DFT results

## Mg$_{5}$InSn$_{4}$ [P4/mmm, #123]
r2SCAN results
average Bader volume per Mg atom: 7.9 Å³
average Bader volume per In atom: 37.8 Å³
average Bader volume per Sn atom: 39.6 Å³

## HfZrSe$_{2}$Te$_{2}$ [P$\bar{3}$m1, #164], +1% biaxial strain in (0001), no Poisson relaxation
r²SCAN+D3(BJ) results
⟨d$_{NN}$⟩: 2.793 Å
minimum first-shell distance around Hf: 2.698 Å
maximum distance from Hf to its first-shell neighbors: 2.698 Å

## YNbPd$_{2}$Sn$_{2}$ [Pmn2$_{1}$, #31]
r2SCAN results
theoretical electronic band gap: 0.45 eV

## Cu$_{2}$Ga$_{2}$Te$_{3}$S [C2, #5], $\mathrm{Ag_{i}}$
the study of a defect in HSE06 (with r²SCAN+rVV10's lattice and size correction) results
E$_{C}$ − E$_{D}$ (HSE06): 0.33 eV
HSE06 defect acceptor level above the VBM: 1.23 eV
min(E$_{T}$ − E$_{V}$, E$_{C}$ − E$_{T}$) for the deepest defect level in HSE06: 0.33 eV

## Sc$_{2}$In$_{3}$AlN$_{6}$ [C2/m, #12]
r2SCAN results
theoretical min. direct gap: 2.554 eV

## NiSe [R$\bar{3}$m, #166]
r²SCAN+rVV10 results
minimum nickel–selenium bond distance d$_{min}$: 2.30 Å

## Tl$_{2}$TaNbO$_{6}$ [Imma, #74]
HSE06 results
volume: 15.1 Å³ per atom

## CaLaSb$_{4}$ [Cmmm, #65], (110) surface plane, LaSb$_{2}$-terminated, with CaSb$_{2}$ beneath
r²SCAN+rVV10 results
workfunction: 3.55 eV

## Zn$_{2}$WO$_{4}$ [C2/c, #15], (001) surface plane, 8.7 Å thick film
SOGGA results
remark: doubtful: the cells may differ in a second way, such as a distortion that only some of them made, so their differences needn't come from the stated change
theoretical min. direct gap: 1.792 eV

## WP$_{3}$O$_{9}$ [Cc, #9]
r²SCAN+U results
magnetic moment per atom: 0.23 μB per atom

## La$_{3}$Y$_{13}$O$_{24}$ [C2, #5]
r2SCAN results
C$_{11}$: 224 GPa
C$_{12}$: 106 GPa
C$_{13}$: 89.5 GPa
C$_{22}$: 205 GPa
C$_{23}$: 110 GPa
C$_{33}$: 227 GPa

## VNi$_{4}$Cu$_{3}$ [I4/mmm, #139]
r2SCAN results
average Bader volume per V atom: 9.1 Å³
average Bader volume per Ni atom: 11.5 Å³
average Bader volume per Cu atom: 11.1 Å³